Simulation summary

Crystal, Symmetry, Case, Method, Remark, Result
Na2ScSbSe2S2, P2/m, -, r2SCAN, doubtful, mean electron mass 0.78 m_e
BiZrO4, P-1, -, r2SCAN, -, highest phonon frequency 734 cm-1; highest longitudinal phonon frequency at gamma 734 cm-1; mean phonon frequency 322 cm-1; Debye temperature of the mean phonon frequency 618 K; widest phonon gap 14 cm-1; zero point energy 59.9 meV/atom
sodium lanthanum disulfide, R-3m, -, HSE06, -, theoretical smallest direct gap 3.885 eV
Ca2LaAg, P4mm, -, r2SCAN, -, nearest neighbours (Ca–Ag) 3.20 Å; nearest neighbours (La–Ag) 3.28 Å; nearest neighbours (Ca–Ca) 3.78 Å
K6NbTlAs4, Pnma, -, r²SCAN+rVV10 shifted to the HSE06 gap, -, refractive index at long wavelengths 2.69; electronic permittivity 7.22; refractive index at 589 nm 3.58; birefringence at long wavelengths 0.314; birefringence at 589 nm 0.838; onset of direct absorption at 1 per μm 1.86 eV
Li2CuGa2, R-3m, -, r2SCAN, -, energy of formation -0.3 eV/atom
lead metastannate, R-3, "Bi_Sn defect, 1 out of 8", PBEsol, -, substitution energy 2.8 eV
Tm3Pt2Ga9, Immm, -, r2SCAN, -, plasma frequency 4.14 eV; rms Fermi velocity 6.57 ×10⁵ m/s; resistivity times mean free path 20.3 ×10⁻¹⁶ Ω m²; lowest plasma frequency 2.88 eV; highest plasma frequency 4.71 eV; resistivity times mean free path along best axis 15.5 ×10⁻¹⁶ Ω m²